* Nb2Co3Ru3 in Pmmm: r2SCAN nearest neighbours (Co–Ru) 2.63 Å, nearest neighbours (Nb–Co) 2.65 Å, nearest neighbours (Nb–Ru) 2.65 Å